r2SCAN meta-GGA run on CrZr2Se4 (C2/m, #12) finished: resistivity × MFP, worst axis = 79.8 ×10⁻¹⁶ Ω m²
r2SCAN meta-GGA run on Li4Y5Tl4 (I4/m, #87) finished: resistivity × MFP, worst axis = 169 ×10⁻¹⁶ Ω m², spin polarization of the current = 10 %
r2SCAN meta-GGA run on LaCo2B2 (I4/mmm, #139) finished: resistivity × MFP, worst axis = 16.4 ×10⁻¹⁶ Ω m²
r²SCAN+rVV10 run on CsReH2Br8 (C2/m, #12) finished: resistivity × MFP, worst axis = 465 ×10⁻¹⁶ Ω m², spin polarization of the current = 100 %
r2SCAN meta-GGA run on BaPdZnGe2 (I-4m2, #119) finished: resistivity × MFP, worst axis = 16.2 ×10⁻¹⁶ Ω m²
r²SCAN+rVV10 run on Ca3MgNi2 (C2/m) finished: resistivity × MFP, worst axis = 28.3 ×10⁻¹⁶ Ω m²
r2SCAN meta-GGA run on LaYPtGa (Amm2, #38) finished: resistivity × MFP, worst axis = 32.0 ×10⁻¹⁶ Ω m²
r2SCAN meta-GGA run on Ag3Sn (Pmm2) finished: resistivity × MFP, worst axis = 12.0 ×10⁻¹⁶ Ω m²
r2SCAN meta-GGA run on ordered Mg1.5Zn1.5Au (Cmcm, #63) finished: resistivity × MFP, worst axis = 15.6 ×10⁻¹⁶ Ω m²
r2SCAN meta-GGA run on Sc4Ru3Ag (P4/mmm, #123) finished: resistivity × MFP, worst axis = 14.7 ×10⁻¹⁶ Ω m²
r2SCAN meta-GGA run on CaY2Ag3 (P-3m1) finished: resistivity × MFP, worst axis = 19.1 ×10⁻¹⁶ Ω m²
r2SCAN meta-GGA run on VPd6Zn (P4/mmm, #123) finished: resistivity × MFP, worst axis = 28.5 ×10⁻¹⁶ Ω m²
r2SCAN meta-GGA run on BaNi2Ga (P6_3/mmc, #194) finished: resistivity × MFP, worst axis = 64.3 ×10⁻¹⁶ Ω m²
r2SCAN meta-GGA run on CaRh3Ga2 (P6/mmm, #191) finished: resistivity × MFP, worst axis = 23.1 ×10⁻¹⁶ Ω m²
r2SCAN meta-GGA run on Y2Pd3CuGe4 (P-4m2, #115) finished: resistivity × MFP, worst axis = 16.1 ×10⁻¹⁶ Ω m²
r2SCAN meta-GGA run on La2CdSi2 (P4/mbm, #127) finished: resistivity × MFP, worst axis = 34.9 ×10⁻¹⁶ Ω m²
r2SCAN meta-GGA run on Ag14AuBi (Amm2, #38) finished: resistivity × MFP, worst axis = 15.5 ×10⁻¹⁶ Ω m²
r2SCAN meta-GGA run on MgPdGa2 (Cmcm, #63) finished: resistivity × MFP, worst axis = 17.0 ×10⁻¹⁶ Ω m²
r2SCAN meta-GGA run on La2Zn12Al5 (R-3m, #166) finished: resistivity × MFP, worst axis = 18.2 ×10⁻¹⁶ Ω m²
r2SCAN meta-GGA run on Ti3NiAl3Si2 (P-62m, #189) finished: resistivity × MFP, worst axis = 19.4 ×10⁻¹⁶ Ω m², spin polarization of the current = -41 %
r2SCAN meta-GGA run on NbCo (Cmcm, #63) finished: resistivity × MFP, worst axis = 41.1 ×10⁻¹⁶ Ω m²
r2SCAN meta-GGA run on HfNbSnC (P6_3mc, #186) finished: resistivity × MFP, worst axis = 34.2 ×10⁻¹⁶ Ω m²
r2SCAN meta-GGA run on V5NiRu6 (Immm, #71) finished: resistivity × MFP, worst axis = 18.2 ×10⁻¹⁶ Ω m², spin polarization of the current = 33 %
r2SCAN meta-GGA run on ScZrPt2 (Cmcm, #63) finished: resistivity × MFP, worst axis = 36.0 ×10⁻¹⁶ Ω m²